r2SCAN gives orthorhombic Y4Pd3Al (Pmm2) an occupation n_4d per Y atom of 1.9, an Y 4d-band center vs. EF (occupied states) of -2.07 eV, an occupation n_4d per Pd atom of 9.3, a Pd 4d-band center vs. EF (occupied states) of -3.46 eV, an occupation n_3p per Al atom of 2.4 and an Al 3p-band center vs. EF (occupied states) of -1.90 eV.
r2SCAN predicts that orthorhombic Mg2ZnSn2 (Ibam) has an occupation n_3d per Zn atom of 10, a Zn 3d-band center vs. EF (occupied states) of -7.69 eV, an occupation n_5s per Sn atom of 1.8, a Sn 5s-band center vs. EF (occupied states) of -7.08 eV, an occupation n_5p per Sn atom of 3.5 and a Sn 5p-band center vs. EF (occupied states) of -2.42 eV.
r2SCAN predicts that orthorhombic Y2Ni3Si5 (Ibam) has an occupation n_4d per Y atom of 2.4, an Y 4d-band center vs. EF (occupied states) of -3.30 eV, an occupation n_3d per Ni atom of 8.9, a Ni 3d-band center vs. EF (occupied states) of -2.84 eV, an occupation n_3p per Si atom of 2.9 and a Si 3p-band center vs. EF (occupied states) of -4.29 eV.
r2SCAN predicts that monoclinic Na2H2Te (C2/c) has an occupation n_1s per H atom of 1.0, a normalized first moment of the occupied H 1s projected density of states about the VBM of -6.44 eV, an occupation n_5s per Te atom of 1.8, a normalized first moment of the occupied Te 5s projected density of states about the VBM of -9.13 eV, an occupation n_5p per Te atom of 5.3 and a normalized first moment of the occupied Te 5p projected density of states about the VBM of -0.60 eV.
r2SCAN predicts that Sr2Au4Al3Ge (P-4m2) has an occupation n_4p per Ge atom of 3.1 and a Ge 4p-band center vs. EF (occupied states) of -3.33 eV.
r2SCAN+rVV10 gives rhombohedral K2Na2ZnAs2 (R-3m) an occupation n_4p per As atom of 4.7 and a normalized first moment of the occupied As 4p projected density of states about the VBM of -1.04 eV.
r2SCAN+rVV10 gives monoclinic C6H5OF (P21) an occupation n_2p per C atom of 2.7, a normalized first moment of the occupied C 2p projected density of states about the VBM of -4.70 eV, an occupation n_1s per H atom of 0.6, a normalized first moment of the occupied H 1s projected density of states about the VBM of -6.01 eV, an occupation n_2p per O atom of 4.7 and a normalized first moment of the occupied O 2p projected density of states about the VBM of -5.13 eV.
r2SCAN predicts that orthorhombic Lu3Ga5 (Pnma) has an occupation n_4p per Ga atom of 2.1 and a Ga 4p-band center vs. EF (occupied states) of -2.99 eV.
r2SCAN gives orthorhombic IrInSn3 (Pmma) an occupation n_5d per Ir atom of 8.2, an Ir 5d-band center vs. EF (occupied states) of -3.04 eV, an occupation n_5s per In atom of 1.2, an In 5s-band center vs. EF (occupied states) of -5.89 eV, an occupation n_5p per In atom of 1.9 and an In 5p-band center vs. EF (occupied states) of -3.87 eV.
r2SCAN predicts that tetragonal RhRuTaO6 (P42nm) has an occupation n_4d per Rh atom of 7.2, a normalized first moment of the occupied Rh 4d projected density of states about the VBM of -2.68 eV, an occupation n_4d per Ru atom of 5.9, a normalized first moment of the occupied Ru 4d projected density of states about the VBM of -3.35 eV, an occupation n_5d per Ta atom of 2.3 and a normalized first moment of the occupied Ta 5d projected density of states about the VBM of -5.45 eV.
r2SCAN gives hexagonal GdTa7O19 (P-6c2) an occupation n_5d per Gd atom of 1.0, a normalized first moment of the occupied Gd 5d projected density of states about the VBM of -2.77 eV, an occupation n_4f per Gd atom of 7.1, a normalized first moment of the occupied Gd 4f projected density of states about the VBM of -2.79 eV, an occupation n_5d per Ta atom of 2.3 and a normalized first moment of the occupied Ta 5d projected density of states about the VBM of -3.77 eV.
r2SCAN predicts that orthorhombic Sr3Ni2 (Cmmm) has an occupation n_3d per Ni atom of 9.1 and a Ni 3d-band center vs. EF (occupied states) of -1.52 eV.